{"compound": "ordered inverse spinel Mg₂MnO₄", "method": "r2SCAN+U", "vibrational entropy S_vib at T = 50 K [J/(mol K)]": 2.1, "vibrational entropy S_vib at T = 100 K [J/(mol K)]": 12.6, "vibrational entropy S_vib at T = 200 K [J/(mol K)]": 51.8, "vibrational entropy S_vib at T = 298 K [J/(mol K)]": 94.5, "vibrational entropy S_vib at T = 600 K [J/(mol K)]": 194.6, "vibrational entropy S_vib at T = 1000 K [J/(mol K)]": 278.6}
{"compound": "RbMnRhAs2", "space_group": "I-4m2", "method": "r2SCAN", "distance to the convex hull [meV atom⁻¹]": 83, "E_coh [eV/atom]": 3.61, "N(EF) [per eV per atom]": 0.34, "band-structure Sommerfeld coefficient γ_band [mJ/(mol K²)]": 4.05, "ρ [g/cm3]": 5.73}
{"compound": "FeCoSi", "space_group": "Pnma, orthorhombic", "system": "-1.2% biaxial strain in the (010) plane", "method": "PBEsol+DMFT", "Sommerfeld coefficient [mJ/(mol K²)]": 17.403}
{"compound": "Ni3Ir", "space_group": "Imm2", "method": "r2SCAN", "distance to the convex hull [meV atom⁻¹]": 48, "E_coh [eV/atom]": 5.23, "N(EF) [per eV per atom]": 1.31, "band-structure Sommerfeld coefficient γ_band [mJ/(mol K²)]": 12.32, "ρ [g/cm3]": 13.13, "DFT+SOC formation energy [eV/atom]": 0.028}
{"compound": "C14 VBe2", "space_group": "P63/mmc", "expt.": "density = 3.8 g/cm³ (specific gravity)", "method": "r2SCAN", "distance to the convex hull [meV atom⁻¹]": 0.0, "E_coh [eV/atom]": 4.34, "N(EF) [per eV per atom]": 0.53, "band-structure Sommerfeld coefficient γ_band [mJ/(mol K²)]": 3.75, "ρ [g/cm3]": 3.94}
{"compound": "Sc3Fe3GaGe2", "space_group": "P-62m", "system": "double counting: fixed, bands: pbesol, kelvin: 600", "method": "PBEsol+DMFT at 600 K with a fixed double counting", "magnetic-ion contribution to the states at the poorer edge of the DMFT gap (0 if there is no gap or a wide band sets it) [%]": 0.00, "electronic heat capacity coefficient by DMFT [mJ/(mol K²)]": 106.2}
{"compound": "ZrRu₃C", "space_group": "Pm3̄m, cubic", "method": "r2SCAN, harmonic, at constant volume", "CV(298 K) from r2SCAN harmonic phonons [J/(mol K)]": 106.5}
{"compound": "BaMg₄Ge₃", "space_group": "P4/mmm, tetragonal", "method": "r2SCAN", "lowest zone-center optical phonon frequency (negative if imaginary) [cm^-1]": 77.68, "linear CTE α_avg (300 K) [ppm/K]": 14.77, "thermodynamic Grüneisen parameter γth at room temperature": 1.390, "constant-pressure heat capacity at room temperature [J/(mol K)]": 191.12, "third-law entropy at 298.15 K [J/(mol K)]": 262.80}
{"compound": "Bi-I", "expt.": "heat capacity = 25.5 J/(mol K) (near room temperature)", "method": "r2SCAN+rVV10, quasi-harmonic to first order, at constant pressure, with the electrons' part, if any", "r2SCAN isobaric heat capacity at room temperature [J/(mol K)]": 25.0}
{"compound": "Sc₆CuZn₅", "space_group": "Cmmm, orthorhombic", "method": "r2SCAN", "distance to the convex hull [meV atom⁻¹]": 4, "E_coh [eV/atom]": 3.33, "N(EF) [per eV per atom]": 0.74, "band-structure Sommerfeld coefficient γ_band [mJ/(mol K²)]": 21.0, "ρ [g/cm3]": 5.01}
{"compound": "SrNiGa₃", "space_group": "I4mm, tetragonal", "method": "PBEsol+DMFT", "Sommerfeld coefficient [mJ/(mol K²)]": 6.535}
{"compound": "LaIrPtAl5", "space_group": "Imm2", "method": "r2SCAN", "distance to the convex hull [meV atom⁻¹]": 33, "E_coh [eV/atom]": 5.26, "N(EF) [per eV per atom]": 0.31, "band-structure Sommerfeld coefficient γ_band [mJ/(mol K²)]": 5.84, "ρ [g/cm3]": 7.36, "DFT+SOC formation energy [eV/atom]": -0.915}
{"compound": "PdPtS₂", "space_group": "Pmna, orthorhombic", "method": "r2SCAN", "vibrational entropy S_vib at T = 50 K [J/(mol K)]": 12.4, "vibrational entropy S_vib at T = 100 K [J/(mol K)]": 36.0, "vibrational entropy S_vib at T = 200 K [J/(mol K)]": 78.4, "vibrational entropy S_vib at T = 298 K [J/(mol K)]": 111.2, "vibrational entropy S_vib at T = 600 K [J/(mol K)]": 175.6, "vibrational entropy S_vib at T = 1000 K [J/(mol K)]": 225.6}
{"compound": "ordered Ge₀.₁₂₅Si₀.₈₇₅", "space_group": "Pmm2, orthorhombic", "method": "PBEsol", "lowest zone-center optical phonon frequency (negative if imaginary) [cm^-1]": 106.5, "linear CTE α_avg (300 K) [ppm/K]": 2.731, "thermodynamic Grüneisen parameter γth at room temperature": 0.447, "constant-pressure heat capacity at room temperature [J/(mol K)]": 20.39, "third-law entropy at 298.15 K [J/(mol K)]": 21.11}
{"compound": "Ca₃Y", "space_group": "P4/nmm, tetragonal", "method": "r2SCAN", "distance to the convex hull [meV atom⁻¹]": 36, "E_coh [eV/atom]": 2.56, "N(EF) [per eV per atom]": 1.00, "band-structure Sommerfeld coefficient γ_band [mJ/(mol K²)]": 9.48, "ρ [g/cm3]": 2.15}
{"compound": "TaCo₃Ga₂", "space_group": "P4/mmm, tetragonal", "method": "r2SCAN", "distance to the convex hull [meV atom⁻¹]": 108, "E_coh [eV/atom]": 4.84, "N(EF) [per eV per atom]": 0.48, "band-structure Sommerfeld coefficient γ_band [mJ/(mol K²)]": 6.72, "ρ [g/cm3]": 10.86, "DFT+SOC formation energy [eV/atom]": -0.203}
{"compound": "BiAuSe", "space_group": "P3m1, trigonal", "method": "r2SCAN+rVV10", "distance to the convex hull [meV atom⁻¹]": 93, "E_coh [eV/atom]": 3.17, "N(EF) [per eV per atom]": 0.28, "band-structure Sommerfeld coefficient γ_band [mJ/(mol K²)]": 1.98, "ρ [g/cm3]": 11.14, "DFT+SOC formation energy [eV/atom]": -0.112}
{"compound": "Ni₂SnTe₂", "space_group": "P6₃/mmc, hexagonal", "system": "2D form, 3 layers", "method": "PBEsol+DMFT", "Sommerfeld coefficient [mJ/(mol K²)]": 8.025}
{"compound": "ordered Sn₀.₁₂₅Si₀.₈₇₅", "space_group": "Amm2, orthorhombic", "method": "PET-OMAD-S (machine-learned potential)", "lowest zone-center optical phonon frequency (negative if imaginary) [cm^-1]": 47.79, "linear CTE α_avg (300 K) [ppm/K]": 2.408, "thermodynamic Grüneisen parameter γth at room temperature": 0.356, "constant-pressure heat capacity at room temperature [J/(mol K)]": 20.82, "third-law entropy at 298.15 K [J/(mol K)]": 23.48}
{"compound": "Ti₂PTe", "space_group": "R3m, rhombohedral", "method": "r2SCAN", "distance to the convex hull [meV atom⁻¹]": 102, "E_coh [eV/atom]": 4.76, "N(EF) [per eV per atom]": 0.65, "band-structure Sommerfeld coefficient γ_band [mJ/(mol K²)]": 6.12, "ρ [g/cm3]": 5.73, "DFT+SOC formation energy [eV/atom]": -1.005}
{"compound": "Ca₂Ag₆P₅", "space_group": "I4/mmm, tetragonal", "method": "r2SCAN", "distance to the convex hull [meV atom⁻¹]": 117, "E_coh [eV/atom]": 3.28, "N(EF) [per eV per atom]": 0.17, "band-structure Sommerfeld coefficient γ_band [mJ/(mol K²)]": 5.3, "ρ [g/cm3]": 5.94}
{"compound": "Ca₂MnSbO₆", "space_group": "P2₁/m, monoclinic", "method": "r2SCAN+U", "heat capacity at 50 K and constant volume [J/(mol K)]": 22, "heat capacity at 100 K and constant volume [J/(mol K)]": 76, "heat capacity at 200 K and constant volume [J/(mol K)]": 155, "heat capacity at 298 K and constant volume [J/(mol K)]": 194, "heat capacity at 600 K and constant volume [J/(mol K)]": 233, "heat capacity at 1000 K and constant volume [J/(mol K)]": 243}
{"compound": "LaGa₂Al₂", "space_group": "I4/mmm, tetragonal", "method": "r2SCAN", "distance to the convex hull [meV atom⁻¹]": 0.0, "E_coh [eV/atom]": 3.91, "N(EF) [per eV per atom]": 0.45, "band-structure Sommerfeld coefficient γ_band [mJ/(mol K²)]": 5.30, "ρ [g/cm3]": 5.44}
{"compound": "Ru₂Ir₉Co", "space_group": "P4/mmm, tetragonal", "system": "-1.2% biaxial strain in the (001) plane", "method": "PBEsol+DMFT", "Sommerfeld coefficient [mJ/(mol K²)]": 26.92}
{"compound": "Te₂S", "space_group": "Pmc2₁, orthorhombic", "method": "PET-MAD, harmonic, at constant volume, on a structure that the potential relaxed and DFT didn't", "harmonic heat capacity at 298 K by a learned potential [J/(mol K)]": 72.0}
{"compound": "Gd3BiO3", "space_group": "C2/m", "method": "r2SCAN", "vibrational entropy S_vib at T = 50 K [J/(mol K)]": 30.1, "vibrational entropy S_vib at T = 100 K [J/(mol K)]": 81.2, "vibrational entropy S_vib at T = 200 K [J/(mol K)]": 163.1, "vibrational entropy S_vib at T = 298 K [J/(mol K)]": 221.2, "vibrational entropy S_vib at T = 600 K [J/(mol K)]": 335.3, "vibrational entropy S_vib at T = 1000 K [J/(mol K)]": 422.8}
{"compound": "IrIn₂", "space_group": "I4/mcm, tetragonal", "method": "r2SCAN", "distance to the convex hull [meV atom⁻¹]": 45, "E_coh [eV/atom]": 4.21, "N(EF) [per eV per atom]": 0.46, "band-structure Sommerfeld coefficient γ_band [mJ/(mol K²)]": 3.24, "ρ [g/cm3]": 11.59, "DFT+SOC formation energy [eV/atom]": -0.221}
{"compound": "CeMgSn₂", "space_group": "I4̄2m, tetragonal", "method": "r2SCAN", "distance to the convex hull [meV atom⁻¹]": 8, "E_coh [eV/atom]": 3.62, "N(EF) [per eV per atom]": 0.23, "band-structure Sommerfeld coefficient γ_band [mJ/(mol K²)]": 2.20, "ρ [g/cm3]": 6.25, "DFT+SOC formation energy [eV/atom]": -0.555}
{"compound": "MgLaNi₂Al₂", "space_group": "P3̄m1, trigonal", "method": "PBEsol+DMFT", "Sommerfeld coefficient [mJ/(mol K²)]": 10.578}
{"compound": "Ti", "space_group": "Fm-3m", "expt.": "Ti (P63/mmc): cohesive energy = 470 kJ/mol (heat of atomisation); Ti (α, A3, P63/mmc): Sommerfeld coefficient = 3.3 mJ/(mol K²); Ti (α, hexagonal, P63/mmc): density = 4.5 g/cm³", "method": "r2SCAN", "distance to the convex hull [meV atom⁻¹]": 92, "E_coh [eV/atom]": 4.60, "N(EF) [per eV per atom]": 1.43, "band-structure Sommerfeld coefficient γ_band [mJ/(mol K²)]": 3.36, "ρ [g/cm3]": 4.55}
{"compound": "TiAu₄Ag", "space_group": "C2/m, monoclinic", "system": "on the lattice of HfAu4Ag", "method": "PBEsol+DMFT", "Sommerfeld coefficient [mJ/(mol K²)]": 13.590}
{"compound": "VRh₂Ir", "space_group": "Amm2, orthorhombic", "method": "r2SCAN", "distance to the convex hull [meV atom⁻¹]": 0.0, "E_coh [eV/atom]": 6.14, "N(EF) [per eV per atom]": 0.49, "band-structure Sommerfeld coefficient γ_band [mJ/(mol K²)]": 4.56, "ρ [g/cm3]": 13.77, "DFT+SOC formation energy [eV/atom]": -0.475}